DFT results

NbAuZn2 [P4/mmm] was studied in r2SCAN, where its interband ε2 (3 eV) equals 15 and its interband ε2 (5 eV) equals 9.1.

Within r2SCAN, Ta [P63/mmc] is found to have an interband ε2 (0.5 eV) of 65, an interband ε2 (0.75 eV) of 39, an interband ε2 (1 eV) of 42, an interband ε2 (1.25 eV) of 41, an interband ε2 (1.5 eV) of 39 and an interband ε2 (2 eV) of 34.

ScCo2GeC [Cmcm] was studied in r2SCAN, where its interband ε2 (0.5 eV) equals 32, its interband ε2 (0.75 eV) equals 25, its interband ε2 (1 eV) equals 31, its interband ε2 (1.25 eV) equals 26, its interband ε2 (1.5 eV) equals 22 and its interband ε2 (2 eV) equals 18.

BiSc2TeO8 [Cmmm] was studied in r2SCAN, where its interband ε2 (3 eV) equals 1.6 and its interband ε2 (5 eV) equals 1.9.

Within r2SCAN, MnP-type FeAs [Pnma] is found to have an interband ε2 (3 eV) of 17 and an interband ε2 (5 eV) of 12.

Within r2SCAN, Sc3CuAu2 [P4/mmm] is found to have an interband ε2 (3 eV) of 7.5 and an interband ε2 (5 eV) of 8.3.

Within r2SCAN, MgCuSi2As4 [I-4] is found to have an interband ε2 (0.5 eV) of 27, an interband ε2 (0.75 eV) of 7.7, an interband ε2 (1 eV) of 6.2, an interband ε2 (1.25 eV) of 3.9, an interband ε2 (1.5 eV) of 2.1 and an interband ε2 (2 eV) of 1.6.

Within r2SCAN, La2YCu2 [P4/mbm] is found to have an interband ε2 (0.5 eV) of 94, an interband ε2 (0.75 eV) of 66, an interband ε2 (1 eV) of 48, an interband ε2 (1.25 eV) of 37, an interband ε2 (1.5 eV) of 23 and an interband ε2 (2 eV) of 11.